Computed values

We ran r²SCAN+rVV10 on Cr1 O5 Ru1 [Imm2] and found that its ρ is 5.01 g/cm^3, its formation energy with respect to competing phases is 166 meV atom⁻¹, its E_coh per atom is 4.87 eV atom⁻¹ and its density of states at the Fermi level is 0.15 per eV per atom. We ran HSE on C1 Fe1 O3 [C2/c] and found that its calculated smallest valence-to-conduction band separation at the same k-point is 3.92 eV. We ran r²SCAN+rVV10 on As1 F4 Na1 [P21/c] and found that its As NQCC (absolute value) is 170 MHz and its max. NQR freq. (As) is 86.3 MHz. When perovskite SrHfS3 [Pnma] is calculated with r²SCAN shifted to the HSE06 gap, the calculated absorption onset energy minus bandgap is 0.98 eV, the direct absorption onset at α = 10 μm⁻¹ is 3.43 eV, the α_dir(589 nm) is 0.27 per μm and the ideal solar cell efficiency for a 0.5 μm thick absorber with direct absorption only is 10.3 %. We ran r²SCAN on PdGaSb [F-43m] and found that its reflectivity for light of wavelength 450 nm is 65 %, its reflectivity for light of wavelength 550 nm is 58 %, its reflectivity for light of wavelength 633 nm is 53 % and its reflectivity for light of wavelength 650 nm is 52 %. We ran r²SCAN+rVV10 shifted to the HSE06 gap on FrLaS2 [R-3m] and found that its static index of refraction (electronic only) is 2.16, its high-frequency dielectric constant is 4.67, its index of refraction at 589 nm is 2.26, its zero-frequency electronic birefringence Δn(0) is 0.064, its refractive-index anisotropy at 589 nm is 0.076 and its constringence is 15. We ran r²SCAN on Sc12Ni5Sb [Immm] and found that its ΔHf is -0.44 eV atom⁻¹. When P-62m CaAgP(10-10) on F-43m InP(111)A, fit 2 is calculated with r²SCAN+rVV10 with HSE06 band edges, the valence band step from the substrate to the film is 1.11 eV and the conduction band step from the substrate to the film is -0.127 eV. When TlAgMgCl4 [P21/m] is calculated with r²SCAN+rVV10, the average Bader volume of Tl is 31.0 Å³, the average Bader volume of Ag is 20.6 Å³, the average Bader volume of Mg is 5.8 Å³ and the average Bader volume of Cl is 30.8 Å³. When Ge2 N2 O1 [Pnnm] is calculated with r²SCAN, the ΔHf is -0.60 eV atom⁻¹. When a (11-20)-oriented film of ordered Ga0.75Al0.25P0.25Sb0.75 (thickness ≈ 8 Å, indices referred to the ordered cell, Bi substituted for the outermost Sb) is calculated with HISS, the calculated band gap Eg is 1.47 eV. We ran r²SCAN with HSE06 band edges on the diamond(001)–MoNi3 interface (remark: this method failed its lab check) and found that its electron barrier height is 4.30 eV and its hole barrier height is 1.00 eV.